Calculated properties

At the r2SCAN level, rhombohedral Al1 N2 Sc1 (No. 166) shows a conventional cell volume (hexagonal axes) of 236.5 Å³, a number of formula units Z of 6 and a volume per atom of 9.854 Å³.
At the HSE06 level, thortveitite-type In2Ge2O7 (C2/m) shows a conventional cell volume (22 atoms) of 285.6 Å³.
According to r2SCAN-L, cubic Mo1 Nb1 Ti2 (No. 225) has a conventional cell volume of 265.3 Å³, a number of formula units Z of 4 and a volume per atom of 16.58 Å³.
At the r2SCAN level, triclinic As8 P8 Te4 (No. 2) shows a conventional cell volume of 596.4 Å³ and a number of atoms in the cell of 20.
According to HSEsol, Ta5W (Cmmm) has a conventional cell volume of 207.5 Å³ and a number of formula units Z of 2.
At the PET-OMat-S+D3(BJ) (machine-learned potential) level, triclinic C10H15N3S8 (No. 1) shows a conventional cell volume of 439.7 Å³ and a number of formula units Z of 1.
At the PBEsol level, VNbFe4 (F-43m) (remark: doubtful) shows a conventional cell volume (Z = 4) of 284.6 Å³.
According to r2SCAN+rVV10, orthorhombic As1 Nb4 Se1 (No. 51) has a conventional cell volume of 218.5 Å³ and a number of formula units Z of 2.
According to r2SCAN+rVV10, monoclinic Cd3 O5 Te1 (No. 14) has a conventional cell volume (Z = 4) of 510.5 Å³.
At the BLYP level, monoclinic Hg6 S1 Se4 Te1 (No. 8) shows a conventional cell volume of 814.0 Å³, a number of formula units Z of 2 and a volume per atom of 33.92 Å³.
According to PET-MAD-S 1.6 (machine-learned potential), orthorhombic Hf2 Pd6 Ti1 Zr3 (No. 65) has a conventional cell volume of 436.5 Å³ and a number of formula units Z of 2.
According to r2SCAN, hexagonal yttrium disilicide (YSi2) (No. 191) has a conventional cell volume of 57.37 Å³ and a number of formula units Z of 1.